Calculated properties

Compound; Space group; System; Method; Result
BaGePRu2; I4mm; -; PET-OMAD-S (machine-learned potential); "elastic stiffness c44 51.91 GPa; Voigt-Reuss-Hill Poisson ratio ν_VRH 0.227; longitudinal wave speed cL in a polycrystal 4.362 km s⁻¹; speed of sound (shear waves, polycrystal) 2.591 km s⁻¹; Debye temperature ΘD from the average sound velocity 315.8 K"
CaCl6Cu; R-3; -; SevenNet-0 (machine-learned potential); "elastic stiffness c44 12.92 GPa; Voigt-Reuss-Hill Poisson ratio ν_VRH 0.355; longitudinal wave speed cL in a polycrystal 3.255 km s⁻¹; speed of sound (shear waves, polycrystal) 1.543 km s⁻¹; Debye temperature ΘD from the average sound velocity 177.3 K"
Zn2GeVP4; I-4; -; SevenNet-0 (machine-learned potential); "elastic stiffness c44 21.33 GPa; Voigt-Reuss-Hill Poisson ratio ν_VRH 0.374; longitudinal wave speed cL in a polycrystal 4.822 km s⁻¹; speed of sound (shear waves, polycrystal) 2.161 km s⁻¹; Debye temperature ΘD from the average sound velocity 265.2 K"
B2Mo2V; P4/mbm; -; PET-OMAD-S (machine-learned potential); "elastic stiffness c44 195.0 GPa; Voigt-Reuss-Hill Poisson ratio ν_VRH 0.232; longitudinal wave speed cL in a polycrystal 7.906 km s⁻¹; speed of sound (shear waves, polycrystal) 4.671 km s⁻¹; Debye temperature ΘD from the average sound velocity 701.1 K"
Ru3V; Pm-3m; -; vdW-DF-C09; "elastic stiffness c44 197.4 GPa; Voigt-Reuss-Hill Poisson ratio ν_VRH 0.292; longitudinal wave speed cL in a polycrystal 6.798 km s⁻¹; speed of sound (shear waves, polycrystal) 3.685 km s⁻¹; Debye temperature ΘD from the average sound velocity 515.8 K"
AlGa3NP3; R3m; -; PET-OMat-S (machine-learned potential); "elastic stiffness c44 44.80 GPa; Voigt-Reuss-Hill Poisson ratio ν_VRH 0.262; calculated Vickers hardness (empirical relation) 7.477 GPa; longitudinal wave speed cL in a polycrystal 6.257 km s⁻¹; speed of sound (shear waves, polycrystal) 3.555 km s⁻¹; Debye temperature ΘD from the average sound velocity 447.5 K"
GeN2Ti3; P63/mmc; -; MACE-MPA-0 (machine-learned potential); "elastic stiffness c44 139.2 GPa; Voigt-Reuss-Hill Poisson ratio ν_VRH 0.239; longitudinal wave speed cL in a polycrystal 8.082 km s⁻¹; speed of sound (shear waves, polycrystal) 4.731 km s⁻¹; Debye temperature ΘD from the average sound velocity 686.2 K"
Fe5Sb4; I4/m; -; PET-OMat-S (machine-learned potential); "elastic stiffness c44 38.56 GPa; Voigt-Reuss-Hill Poisson ratio ν_VRH 0.324; longitudinal wave speed cL in a polycrystal 3.625 km s⁻¹; speed of sound (shear waves, polycrystal) 1.850 km s⁻¹; Debye temperature ΘD from the average sound velocity 235.2 K"
AlAuC2Nb4; P-6m2; -; PET-MAD-S 1.6 (machine-learned potential); "elastic stiffness c44 89.47 GPa; Voigt-Reuss-Hill Poisson ratio ν_VRH 0.299; longitudinal wave speed cL in a polycrystal 5.773 km s⁻¹; speed of sound (shear waves, polycrystal) 3.091 km s⁻¹; Debye temperature ΘD from the average sound velocity 419.7 K"
BaRhCu2; R-3m; -; MACE-MPA-0 (machine-learned potential); "elastic stiffness c44 9.28 GPa; Voigt-Reuss-Hill Poisson ratio ν_VRH 0.342"
Li2PRbS4; I-42m; -; PET-OMat-S (machine-learned potential); "elastic stiffness c44 12.93 GPa; Voigt-Reuss-Hill Poisson ratio ν_VRH 0.282; longitudinal wave speed cL in a polycrystal 4.471 km s⁻¹; speed of sound (shear waves, polycrystal) 2.463 km s⁻¹; Debye temperature ΘD from the average sound velocity 287.6 K"
C4CrNb2Zr; R3m; -; MACE-MPA-0 (machine-learned potential); "elastic stiffness c44 176.4 GPa; Voigt-Reuss-Hill Poisson ratio ν_VRH 0.269; longitudinal wave speed cL in a polycrystal 8.294 km s⁻¹; speed of sound (shear waves, polycrystal) 4.665 km s⁻¹; Debye temperature ΘD from the average sound velocity 694.7 K"
AgC2GaV4; P-6m2; -; MACE-MPA-0 (machine-learned potential); "elastic stiffness c44 72.88 GPa; Voigt-Reuss-Hill Poisson ratio ν_VRH 0.288; longitudinal wave speed cL in a polycrystal 6.112 km s⁻¹; speed of sound (shear waves, polycrystal) 3.336 km s⁻¹; Debye temperature ΘD from the average sound velocity 477.5 K"
VCrIr3Ni3; P-6m2; -; MACE-MPA-0 (machine-learned potential); "elastic stiffness c44 97.98 GPa; Voigt-Reuss-Hill Poisson ratio ν_VRH 0.305; longitudinal wave speed cL in a polycrystal 5.607 km s⁻¹; speed of sound (shear waves, polycrystal) 2.971 km s⁻¹; Debye temperature ΘD from the average sound velocity 423.7 K"
Co4CuMnSn2; P4/mmm; superlattice period 1 + 1; SevenNet-l3i5 (machine-learned potential); "elastic stiffness c44 74.84 GPa; Voigt-Reuss-Hill Poisson ratio ν_VRH 0.338; longitudinal wave speed cL in a polycrystal 4.678 km s⁻¹; speed of sound (shear waves, polycrystal) 2.314 km s⁻¹; Debye temperature ΘD from the average sound velocity 326.2 K"
FeNiPtV; P4/mmm; superlattice period 1 + 1; PET-OMat-S (machine-learned potential); "elastic stiffness c44 138.9 GPa; Voigt-Reuss-Hill Poisson ratio ν_VRH 0.272; longitudinal wave speed cL in a polycrystal 5.562 km s⁻¹; speed of sound (shear waves, polycrystal) 3.113 km s⁻¹; Debye temperature ΘD from the average sound velocity 440.7 K"
CuNSr2Zn; P4/mmm; -; MACE-MPA-0 (machine-learned potential); "elastic stiffness c44 21.09 GPa; Voigt-Reuss-Hill Poisson ratio ν_VRH 0.265; longitudinal wave speed cL in a polycrystal 3.962 km s⁻¹; speed of sound (shear waves, polycrystal) 2.241 km s⁻¹; Debye temperature ΘD from the average sound velocity 263.1 K"
IrNaS2; R3m; -; PET-OMat-S (machine-learned potential); "elastic stiffness c44 11.20 GPa; Voigt-Reuss-Hill Poisson ratio ν_VRH 0.316; longitudinal wave speed cL in a polycrystal 4.239 km s⁻¹; speed of sound (shear waves, polycrystal) 2.199 km s⁻¹; Debye temperature ΘD from the average sound velocity 277.4 K"
Au4NiPt3; R-3m; -; MACE-MPA-0 (machine-learned potential); "elastic stiffness c44 32.12 GPa; maximum zone-centre vibrational frequency of the computational cell 180.1 cm⁻¹; mixing energy relative to PtAu and NiAu in the R-3m structure -7.940 meV atom⁻¹; Voigt-Reuss-Hill Poisson ratio ν_VRH 0.389; longitudinal wave speed cL in a polycrystal 3.619 km s⁻¹; speed of sound (shear waves, polycrystal) 1.545 km s⁻¹"
AgYScAl; F-43m; -; DFT-PBEsol; "elastic stiffness c44 46.61 GPa; direction-averaged Drude plasma frequency 3.109 eV; product of resistivity and electron mean free path, averaged over directions 16.73 10⁻¹⁶ Ω m²; Voigt-Reuss-Hill Poisson ratio ν_VRH 0.328; longitudinal wave speed cL in a polycrystal 4.771 km s⁻¹; speed of sound (shear waves, polycrystal) 2.414 km s⁻¹"
Cd2MgS3; P-3m1; -; PET-OMAD-S (machine-learned potential); "elastic stiffness c44 40.93 GPa; Voigt-Reuss-Hill Poisson ratio ν_VRH 0.282; longitudinal wave speed cL in a polycrystal 5.090 km s⁻¹; speed of sound (shear waves, polycrystal) 2.804 km s⁻¹; Debye temperature ΘD from the average sound velocity 348.8 K"
BiKLi2; R-3m; -; PET-OMAD-S+D3(BJ) (machine-learned potential); "elastic stiffness c44 11.44 GPa; Voigt-Reuss-Hill Poisson ratio ν_VRH 0.080; longitudinal wave speed cL in a polycrystal 3.205 km s⁻¹; speed of sound (shear waves, polycrystal) 2.166 km s⁻¹; Debye temperature ΘD from the average sound velocity 238.6 K"
CdHg2Te4Zn; R3m; -; PET-MAD-S 1.6 (machine-learned potential); "elastic stiffness c44 11.59 GPa; Voigt-Reuss-Hill Poisson ratio ν_VRH 0.346; longitudinal wave speed cL in a polycrystal 2.965 km s⁻¹; speed of sound (shear waves, polycrystal) 1.438 km s⁻¹; Debye temperature ΘD from the average sound velocity 149.0 K"
Ge4HfNi2Zr; P4mm; -; MACE-MPA-0 (machine-learned potential); "elastic stiffness c44 91.01 GPa; Voigt-Reuss-Hill Poisson ratio ν_VRH 0.254; longitudinal wave speed cL in a polycrystal 4.981 km s⁻¹; speed of sound (shear waves, polycrystal) 2.861 km s⁻¹; Debye temperature ΘD from the average sound velocity 373.7 K"